First-principles data

With r²SCAN+rVV10, we obtain for Mn2O3(OH) [#11] a net magnetisation of 1.00 μB per formula unit.
Calculations on BaLaY2Pt4 [Pmmn] with DFT (r2SCAN) yield a net magnetisation of 0.00 μB per formula unit.
With DFT (r2SCAN), we obtain for BaPuV2O8 [#12] a net magnetisation of 4.00 μB per formula unit.
With DFT (LDA), we obtain for RuRh2Co [#123] a net magnetisation of 1.62 μB per formula unit.
With DFT (r2SCAN), we obtain for Ti3Ni3BeP2 [P-62m] a net magnetisation of 0.00 μB per formula unit.
With SCAN0, we obtain for CuV2O6 [P-1] a net magnetisation of 1.00 μB per formula unit.
Calculations on Sr3O(O2)2 [#8] with DFT (r2SCAN) yield a net magnetisation of 0.00 μB per formula unit.
With PBEsol+SOC, we obtain for Hf2FePd9 [#164] (remark: not the ground state) a net magnetisation of 4.38 μB per formula unit.
Calculations on Ge2Ta2O9 [#15] with DFT (r2SCAN) yield a net magnetisation of 0.00 μB per formula unit.
Calculations on MnP-type iron monophosphide with AM05 yield a net magnetisation of 0.00 μB per formula unit.
Calculations on Ca4Fe14O25 [#150] with r²SCAN+U yield a net magnetisation of 20.00 μB per formula unit.
With DFT (r2SCAN), we obtain for YZrIn2 [Cmmm] a net magnetisation of 0.00 μB per formula unit.
Calculations on Cs2Cu2Mo3O12 [#19] with r²SCAN+U (remark: the magnetic order is undecided) yield a net magnetisation of 0.00 μB per formula unit.
With DFT (r2SCAN), we obtain for Rb3TaO4 [#62] a net magnetisation of 0.00 μB per formula unit.
Calculations on Mo3C2 [#70] with DFT (r2SCAN) yield a net magnetisation of 0.00 μB per formula unit.
Calculations on Fe2Pd9Bi [I4/mmm] with DFT-PBEsol (remark: not the ground state) yield a net magnetisation of 8.84 μB per formula unit.